## CaIn2S4 in Fd-3m
r2SCAN+D3(BJ)-ATM results
computed energy gap: 2.32 eV
observed: band gap = 1.98 eV

## Rb$_6$Si$_{10}$O$_{23}$ in Amm2
r2SCANh results
net magnetic moment μ: 0.00 μB/atom

## calcium manganese iodide (Ca$_2$MnI$_6$) in P-31m, at 0.5 GPa
r2SCAN+rVV10 results
average volume per atom: 37.2 Å³ per atom

## Ti3Pd4 in R-3
r2SCAN meta-GGA results
titanium electric field gradient (V$_{zz}$): -1.69 ×10²¹ V/m²
EFG asymmetry (Ti): 0.12
absolute value of eQV_zz/h at the titanium nucleus: 10.1 MHz
highest-frequency Ti NQR line: 2.17 MHz

## Mg2PdSi2 in C2/m
r2SCAN meta-GGA results
unscreened plasma frequency: 4.55 eV
root-mean-square Fermi velocity: 7.31 ×10⁵ m/s
product of resistivity and mean free path: 18.4 ×10⁻¹⁶ Ω m²
lowest plasma frequency ω$_p$: 3.57 eV
plasma frequency along the direction where it is highest: 5.46 eV
resistivity scaling figure of merit ρλ for the best axis: 13.5 ×10⁻¹⁶ Ω m²

## Na$_5$Ho$_4$Si$_4$O$_{16}$F in I-4
r2SCAN meta-GGA results
frequency ω of the strongest infrared-active mode: 934 1/cm
integrated IR intensity (strongest peak): 3132 km/mol
sum of infrared (IR) band intensities: 17383 km/mol
frequency of the highest polar LO mode: 1040 1/cm

## ordered Ba$_{0.5}$Ca$_{0.5}$As in P-6m2
DFT (PBEsol) results
enthalpy of formation: -1.08 eV/atom

## strontium molybdenum nitride (Sr$_3$Mo$_2$N$_6$) in Imm2
r2SCAN meta-GGA results
largest longitudinal piezoelectric stress constant: 1.82 C m⁻²
maximum longitudinal piezoelectric coefficient d$_{33}$*: 214 pC/N
highest shear-mode piezoelectric charge coefficient: 213 pC/N
magnitude of the hydrostatic piezoelectric coefficient d$_h$: 91.6 pC/N
maximum g$_{33}$ over all directions: 433 mV m/N
maximum thickness-mode electromechanical coupling coefficient k_t²: 34.4 %

## CrFeSe$_2$F$_2$ in Pm
rev-vdW-DF2 results
enthalpy of formation: -1.10 eV/atom

## Fe35Ga2Al7Si26 in R-3
r2SCAN meta-GGA results
net magnetic moment μ: 0.00 μB/atom

## P-62m TaN(10-10) on Cmce BaB2Se6(001)
r2SCAN+rVV10 results
minimum atom–atom distance between film and substrate: 2.33 angstrom
interface dipole: 0.13 eV

## Zr(0001) on a Bi$_2$Al$_4$O$_9$(100) substrate
r2SCAN+rVV10 with HSE06 band edges results
remark: this method failed a lab check: a barrier's change between two metals on one substrate
n-SBH: 0.0271 eV
p-SBH: 3.83 eV

## aluminum hydride (AlH$_3$) in R-3c, electrons in the conduction band
HSE06+SOC results
Seebeck coefficient (1e+18 cm⁻³ doping, 900 K): -497 μV/K
Seebeck coefficient (1e+19 cm⁻³ doping, 900 K): -302 μV/K
Seebeck coefficient (1e+20 cm⁻³ doping, 900 K): -128 μV/K

## Ti9C6Sb2 in P-31m
r2SCAN meta-GGA results
enthalpy of formation: -0.84 eV/atom

## SiO$_2$(101) [I-42d] on top of Si$_2$N$_2$O(010)
r2SCAN+rVV10 results
minimum atom–atom distance between film and substrate: 1.63 angstrom

## amorphous Cu74Ti26
r2SCAN meta-GGA results
remark: a learned potential made the glass; some cells are partly ordered
harmonic c$_V$ at 100 K: 0.257 kJ/(kg K)
harmonic c$_V$ at 150 K: 0.330 kJ/(kg K)
harmonic c$_V$ at 200 K: 0.364 kJ/(kg K)
harmonic c$_V$ at 250 K: 0.383 kJ/(kg K)
harmonic c$_V$ at 300 K: 0.393 kJ/(kg K)
harmonic c$_V$ at 400 K: 0.404 kJ/(kg K)

## silver palladium oxide (AgPdO$_2$) in P2/m, electrons in the conduction band
r2SCAN+SOC results
remark: The undoped crystal's own electrons and holes change the coefficient by 10 μV/K or more up to 10¹⁸ per cm³ at 300 K, up to 10²⁰ at 600 K and up to 10²⁰ at 900 K, and the second set's often at heavier doping and lower temperature too. Those values hang on the gap, and on giving electrons and holes the same relaxation time. r2SCAN usually makes a gap too narrow. HSE06 gives these bands a gap of 1.23 eV
Seebeck coefficient (1e+18 cm⁻³ doping, 900 K): -116 μV/K
Seebeck coefficient (1e+19 cm⁻³ doping, 900 K): -127 μV/K
Seebeck coefficient (1e+20 cm⁻³ doping, 900 K): -189 μV/K
Seebeck coefficient (1e+21 cm⁻³ doping, 900 K): -117 μV/K

## calcium magnesium antimonide (CaMg$_5$Sb$_4$) in P-3m1
r2SCAN+rVV10 results
distance to the convex hull: 5 meV per atom
E$_{coh}$ per atom: 2.93 eV/atom
ρ: 3.99 g/cm³
E$_{form}$ (SOC): -0.681 eV/atom

## cesium copper uranium sulfide (CsCuUS$_4$) in P2$_1$/m
HSE06 hybrid DFT results
computed energy gap: 0.00 eV

## sodium thorium iridium silicide (Na$_2$Th$_2$Ir$_5$Si$_5$) in Amm2
r2SCAN+rVV10 results
enthalpy of formation: -0.86 eV/atom

## Ta$_2$V$_2$CN in Imm2
r2SCAN+SOC results
average volume per atom: 12.5 Å³ per atom

## TbDyO$_2$Se in P3m1
HSE06 hybrid DFT results
remark: 4f levels left out
computed minimum vertical gap between the valence and conduction bands: 3.35 eV

## scandium gold silicide (Sc$_3$Au$_2$Si$_4$) in C2/m
r2SCAN meta-GGA results
enthalpy of formation: -0.69 eV/atom

## antiperovskite Sc3InN in Pm-3m, (111) surface, ending in N over Sc3In and, on the other side, ending in Sc3In over N
r2SCAN meta-GGA results
mean specific surface energy: 1.82 J/m^2
directionally averaged mean tensile surface stress f: 0.2 N/m

## NiPdAu7 in P-31m
EAM (force field) results
polycrystalline shear modulus in the Voigt-Reuss-Hill approximation: 33.02 GPa
E$_{VRH}$: 93.01 GPa
second-order elastic constant C$_{11}$: 224.9 GPa
second-order elastic constant C$_{12}$: 147.2 GPa
second-order elastic constant C$_{13}$: 135.6 GPa
second-order elastic constant C$_{33}$: 235.2 GPa

## ordered Mn$_2$Ga$_{0.5}$Al$_{0.5}$N in P-6m2
optPBE-vdW results
enthalpy of formation: -0.34 eV/atom

## zinc aluminum oxide (ZnAl$_{10}$O$_{16}$) in R3m, temperature: 300, mass of: Zn, mass: 24.3
Boltzmann equation in r2SCAN, with Zn's mass set to 24.3 results
directionally averaged κ$_L$ at 300 K from the r2SCAN phonon BTE with one element's mass altered: 27.41 W/m-K
largest eigenvalue of κ$_{lat}$ (r2SCAN, phonon BTE, T = 300 K, one element's mass altered): 27.85 W/m-K
smallest principal component of the lattice thermal conductivity tensor at 300 K from the Boltzmann transport equation with r²SCAN and a modified mass for one element: 26.54 W/m-K
ratio of κ$_{ph}$ along the most conductive direction to that along the least conductive at 300 K with one element assigned a different mass (Boltzmann transport, r²SCAN meta-GGA): 1.05
isotopically pure average lattice thermal conductivity at 300 K (r2SCAN, BTE, one element's mass changed): 27.48 W/m-K
mean fractional linewidth ⟨Γ/ω⟩ at T = 300 K from the phonon BTE (r2SCAN, one element assigned a different mass): 0.80 %

## defect chalcopyrite HgGa$_2$Se$_4$
HSE06 hybrid DFT results
computed minimum vertical gap between the valence and conduction bands: 1.86 eV
observed: smallest direct gap = 1.95 eV (thiogallate, 300 K, optical)

## D022 NbAl3 in I4/mmm
DFT-LDA results
lowest ω$_{opt}$(Γ) (< 0 if imaginary): 174.4 1/cm

## BaAu$_2$SnTe$_2$Se$_2$ in C2
DFT (PBEsol) results
remark: doubtful: it relaxed to a cell whose proportions differ from the given one's by over 8%
lowest ω$_{opt}$(Γ) (< 0 if imaginary): 25.69 1/cm

## Ag2SnTeS2 in Imm2, F on Te's site, in the growth that favours it most
r2SCAN+rVV10 with HSE06 band edges results
formation energy with the Fermi level at midgap: 1.28 eV

## cesium rubidium cadmium fluoride (Cs$_2$RbCdF$_5$) in Immm
r2SCAN meta-GGA results
conduction-band density-of-states effective mass: 0.48 m0
effective density of states in the conduction band at 300 K: 8.4e+18 per cm³
splitting between the lowest and second-lowest conduction bands: 1.26 eV
effective mass of a hole (m*$_h$): 2.0 m0
hole DOS effective mass: 9.3 m0
300 K effective density of valence-band states N$_V$: 7.1e+20 per cm³